First-principles data

rhombohedral ZrTi₂C (R3̄m) by r²SCAN -> conventional cell volume (hexagonal axes) 752.2 Å³, number of formula units Z 12, volume per atom 15.67 Å³
orthorhombic CsRbLiPO₄ (Pnma) by r²SCAN -> conventional cell volume 553.9 Å³, number of atoms in the cell 32
orthorhombic Sc₂HfN (Immm) by r2SCAN+SOC -> conventional cell volume 144.7 Å³, number of formula units Z 2
orthorhombic Co₄NiPt₂Cu₅ (Pmm2) by PET-OMat-S (machine-learned potential) -> conventional cell volume 146.4 Å³, number of formula units Z 1
TiCuSi (Pnma) by r²SCAN -> conventional cell volume (12 atoms) 163.1 Å³
triclinic C₁₀H₁₀O₂S₂ (P1̄) by r2SCAN+D4 -> conventional cell volume 247.0 Å³, number of formula units Z 1
Fe2Al4Si5O18 (Cccm) by r2SCAN+U -> conventional cell volume 1585 Å³, number of formula units Z 4
CuAu-ordered InGaP₂ (P4̄m2) by LAK -> conventional cell volume 95.05 Å³, number of formula units Z 1
orthorhombic TaSi₂ (Fddd) by HSE -> conventional cell volume 349.0 Å³, number of atoms in the cell 24
monoclinic RbCu₂(SO₄)₂(OH)·H₂O (Cm) by r2SCAN+U -> conventional cell volume (Z = 2) 399.2 Å³
orthorhombic SrCo₅As₃ (Cmcm) by r²SCAN -> conventional cell volume 542.2 Å³, number of formula units Z 4
triclinic Rb₂Sb₂OSe₃ (P1) by r²SCAN -> conventional cell volume 274.1 Å³, number of atoms in the cell 8
orthorhombic Li₂SrTaNbO₇ (Cmmm) by GGA-PBE -> conventional cell volume 584.5 Å³, number of formula units Z 4
Zr2PtPdSi2 (Pmn21) by PET-OMAD-S (machine-learned potential) -> conventional cell volume 192.5 Å³, number of formula units Z 2, volume per atom 16.04 Å³
L12 Au₃Cu by GGA-PBEsol -> conventional cell volume (Z = 1) 62.77 Å³
hexagonal Tb₃Ni₁₃B₂ (P6/mmm) by r2SCAN+rVV10 -> conventional cell volume (18 atoms) 222.8 Å³